| Crystal | Space group | Method | Remark | Energy of formation [eV per atom] |
|---|---|---|---|---|
| In2Al5As4Sb3 | R3m | LDA | doubtful: it includes the strain energy of another functional's geometry | -0.26 |
| NbCo | Pmma | RPA@PBEsol | doubtful: it includes the strain energy of another functional's geometry | -0.04 |
| Rh3SbTe5 | P2_12_12_1 | r2SCAN+rVV10 | - | -0.49 |
| AuMgPd2 | Fm-3m | r2SCAN | - | -0.50 |